{"compound": "B4 Ta1 Zr1", "space_group": "No. 191", "method": "DFT-r2SCAN", "colour CIELAB (L*)": 79, "colour CIELAB (a*)": 1, "colour CIELAB (b*)": 11, "colour CIELAB (C*)": 11}
{"compound": "Ga5 Ir6 Zn1", "space_group": "No. 71", "method": "DFT-r2SCAN", "electrons per atom (filled shells, Ga 4p)": 2.2, "band centre from the Fermi level (filled shells, Ga 4p) [eV]": -5.49}
{"compound": "In1 S6 Y3", "space_group": "No. 58", "method": "DFT-r2SCAN", "hole mass (along b) [m_e]": 1.1, "hole mass (along c) [m_e]": 1.4, "hole mass (along a) [m_e]": 1.8}
{"compound": "B2 Ir1 N2 Rh1 Y2", "space_group": "No. 115", "method": "DFT-r2SCAN", "field gradient Vzz (Y) [×10²¹ V/m²]": -12.2, "field gradient's asymmetry (Y)": 0.04, "field gradient Vzz (Rh) [×10²¹ V/m²]": 18.3, "field gradient's asymmetry (Rh)": 0.00, "field gradient's asymmetry (B)": 0.25}